Computed values

BiMgCaCl (R3̄m) was studied in PBEsol+D3, where its hole conductivity effective mass (directional harmonic mean) equals 0.291 m0, its Voigt–Reuss–Hill shear modulus equals 22.64 GPa, its aggregate Young's modulus Y (VRH) equals 57.91 GPa, its single-crystal elastic constant C11 equals 69.36 GPa and its single-crystal elastic constant C12 equals 33.78 GPa.

MgHg3S2Te2 (Amm2) was studied in r²SCAN, where its D_calc equals 6.571 g/cc, its ⟨d_NN⟩ equals 2.615 Å, its unit-cell edge length a equals 4.421 Å, its lattice parameter b equals 8.800 Å, its lattice constant c equals 12.28 Å and its mean distance between the magnesium site and the 4 closest atoms equals 2.642 Å.